First-principles data

low quartz (silica) | Vashishta (force field) | cell volume (Z = 3): 113.2 Å³
NbLaBa$_{2}$O$_{6}$ (C2/m) | PBEsol | cell volume: 316.3 Å³ | number of atoms in the cell: 20
magnesium silicon nitride (P3m1) | PBEsol | cell volume (Z = 1): 43.42 Å³ | volume per atom: 10.86 Å³
ZnMgS$_{2}$ (I$\bar{4}$2d) | r²SCAN | cell volume: 337.6 Å³ | number of formula units Z: 4
silver nitrite (Imm2) | PBEsol | cell volume: 106.5 Å³ | number of atoms in the cell: 8 | volume per atom: 13.31 Å³
Ta$_{2}$SrBa$_{3}$O$_{9}$ (P$\bar{3}$m1) | OFR2 | cell volume: 231.2 Å³ | number of atoms in the cell: 15 | volume per atom: 15.41 Å³
hexagonal close-packed magnesium | PET-OMat-S (machine-learned potential) | cell volume: 45.35 Å³ | number of atoms in the cell: 2
Cs3KCr2O8 (P-3m1) | r²SCAN | cell volume: 284.5 Å³ | number of formula units Z: 1 | volume per atom: 20.32 Å³